Calculated properties

Nb2RuSi2 (space group P4/mbm) / DFT-r2SCAN / ρλ along the worst axis: 86.8 ×10⁻¹⁶ Ω m²